Computed values

| formula | space group | theory | shortest H–C distance [Å] | shortest N–C distance [Å] | shortest Au–Cl distance [Å] |
|---|---|---|---|---|---|
| C11H12Au2Cl8N2 | Ima2 | r2SCAN+rVV10 | 1.08 | 1.35 | 2.29 |